Simulation summary

Ti4ZnBi2 (#140); r²SCAN+rVV10; bandwidth of hyperbolic dispersion 0.00 eV; C*ab 2; L* 74.6; CIELAB a* 0.00; b* value 2; minimum principal-axis plasma energy ħω_p,min 1.69 eV
Lu2Sc4SiS5 (#8); DFT (r2SCAN); bandwidth of hyperbolic dispersion 0.00 eV; C*ab 10; L* 56; CIELAB a* -6; b* value -9; minimum principal-axis plasma energy ħω_p,min 4.18 eV
Rh6Sn4B (P63/mmc); DFT (r2SCAN); bandwidth of hyperbolic dispersion 0.00 eV; C*ab 9; L* 82; CIELAB a* -3; b* value 8; minimum principal-axis plasma energy ħω_p,min 2.00 eV
Ni5B3 (#140); DFT (r2SCAN); bandwidth of hyperbolic dispersion 0.00 eV; C*ab 6; L* 81; CIELAB a* 3; b* value 5; minimum principal-axis plasma energy ħω_p,min 2.82 eV